Computed values

formula & space group & theory & result \\
\hline
NaZnCdAlSe$_3$S & No. 1 & HSE06 & cell volume V 202.1 Å³; number of formula units Z 1 \\
willemite-II Si3N4 & I-43d & vdW-DF-cx & unit cell volume 273.4 Å³; number of atoms in the cell 28; volume per atom 9.764 Å³ \\
BaIn2 & Imma & r2SCAN & volume of the conventional unit cell (12 atoms) 391.4 Å³ \\
TaNbPd6 & P-6m2 & PET-MAD-S 1.6 (machine-learned potential) & unit cell volume 122.3 Å³; number of formula units Z 1; volume per atom 15.29 Å³ \\
GdSc$_2$UO$_6$ & No. 26 & r²SCAN+U & cell volume V (20 atoms) 256.2 Å³ \\
GaIn$_2$As$_3$ & No. 156 & optB88-vdW & volume of the unit cell 168.3 Å³; number of formula units Z 1 \\
Au$_2$CuSn$_3$ & No. 164 & PBEsol & conventional cell volume (Z = 2) 252.9 Å³ \\
CaBe2N2 & P-3m1 & PBE & conventional cell volume (5 atoms) 46.15 Å³; volume per atom 9.230 Å³ \\
Al & Fm-3m & PBE & unit cell volume 65.96 Å³; number of atoms in the cell 4; volume per atom 16.49 Å³ \\
HfTiS$_2$Se$_2$ & No. 12 & r²SCAN+D3(BJ) & unit cell volume 263.6 Å³; number of formula units Z 2 \\
Cd2TeSe & R3m & r2SCAN & unit cell volume (hexagonal axes) 383.6 Å³; number of formula units Z 3; volume per atom 31.97 Å³ \\
Na$_2$LaYO$_4$ & No. 12 & PBE & cell volume (Z = 2) 246.7 Å³ \\
Li$_2$BiSbSe$_4$ & No. 10 & r2SCAN & volume of the unit cell 190.1 Å³; number of formula units Z 1 \\
HfTa$_2$B$_2$ & No. 127 & r2SCAN & cell volume (10 atoms) 130.7 Å³; volume per atom 13.07 Å³ \\
In$_3$Ga$_4$P$_2$As$_5$ & No. 160 & PBEsol & unit cell volume (hexagonal axes, Z = 3) 1018 Å³; volume per atom 24.24 Å³ \\
Rh$_2$Si & No. 62 & PBEsol & cell volume V (12 atoms) 155.4 Å³ \\
Na$_2$CdSTe & No. 156 & B3PW91 & cell volume V 134.8 Å³; number of formula units Z 1 \\
NbSiS$_2$Br$_6$ & No. 2 & r²SCAN+D4 & cell volume V (Z = 2) 621.8 Å³; volume per atom 31.09 Å³ \\
alpha-Rb2Te & Pnma & HSE06 & unit cell volume 563.8 Å³; number of formula units Z 4 \\
MgZrNi$_2$ & No. 38 & SevenNet-l3i5 (machine-learned potential) & unit cell volume 128.5 Å³; number of atoms in the cell 8 \\
V$_3$C$_2$ & No. 63 & r2SCAN & unit cell volume 194.0 Å³; number of formula units Z 4 \\
Sr3LuNiO6 & R-3c & r2SCAN & unit-cell volume (hexagonal axes) 901.6 Å³; number of formula units Z 6 \\
ZrHf2Mo & P4/mmm & vdW-DF3-opt1 & volume of the unit cell 79.38 Å³; number of atoms in the cell 4 \\
Nb$_2$TiVO$_8$ & No. 65 & PBEsol & cell volume 261.6 Å³; number of formula units Z 2 \\
Zr$_3$ScAg$_4$ & No. 107 & HISS+SOC & unit cell volume (16 atoms) 322.4 Å³ \\
Heusler InPd₂Er & - & r²SCAN+rVV10 & unit cell volume (16 atoms) 295.8 Å³ \\
LiTaCoAl & F-43m & r²SCAN+rVV10 & cell volume V 204.1 Å³; number of atoms in the cell 16 \\
CaOCl & No. 12 & rev-vdW-DF2 & unit cell volume (12 atoms) 233.4 Å³ \\
PtCu$_2$Au$_2$ & No. 65 & r2SCAN & volume of the unit cell 150.0 Å³; number of atoms in the cell 10; volume per atom 15.00 Å³ \\
Ag$_2$In$_2$SiS$_6$ & No. 9 & r2SCAN & unit cell volume 1018 Å³; number of atoms in the cell 44 \\
rock-salt LaP & - & SCAN & unit cell volume 222.6 Å³; number of atoms in the cell 8 \\
CsCl-type CoFe & - & EAM (force field) & unit-cell volume 22.75 Å³; number of atoms in the cell 2 \\